crystal, space group, functional, remark, result
NbCuZn2, "Cmmm, orthorhombic", HSE06, -, unit cell volume 116.0 Å³; number of formula units Z 2; volume per atom 14.50 Å³
GdGa3O6, "R3, rhombohedral", PET-OMat-S (machine-learned potential), -, unit cell volume (hexagonal axes) 336.3 Å³; number of atoms in the cell 30; volume per atom 11.21 Å³
cubic double perovskite Ba2ScTaO6, -, r2SCAN-L, -, unit cell volume 560.6 Å³; number of formula units Z 4; volume per atom 14.02 Å³
Sc5Ga2N7, "C2/m, monoclinic", PBE, -, unit cell volume (28 atoms) 310.4 Å³
SnZrN2, "Ima2, orthorhombic", PET-MAD-S 1.6 (machine-learned potential), -, unit cell volume (Z = 4) 275.9 Å³; volume per atom 17.24 Å³
YSc2N3, "P-3m1, trigonal", PBEsol, -, unit cell volume 73.22 Å³; number of formula units Z 1; volume per atom 12.20 Å³
ScHfO3F, "P2_1/c, monoclinic", r2SCAN+rVV10, -, unit cell volume 272.6 Å³; number of atoms in the cell 24
In6Al2Sb5As3, "Cm, monoclinic", r2SCAN, -, unit cell volume 992.8 Å³; number of atoms in the cell 32
C14 Laves phase Mo2Ni3Si, -, r2SCAN, -, unit cell volume (Z = 2) 144.4 Å³; volume per atom 12.03 Å³
HfZrTaN3, "P3m1, trigonal", r2SCAN, -, unit cell volume (12 atoms) 136.9 Å³; volume per atom 11.41 Å³
Fe4CoGe2, "R-3m, rhombohedral", r2SCAN, -, unit cell volume (hexagonal axes) 254.7 Å³; number of atoms in the cell 21
Al3GaO6, "R3, rhombohedral", SCAN, doubtful: the cell isn't fully relaxed, unit cell volume (hexagonal axes) 261.7 Å³; number of atoms in the cell 30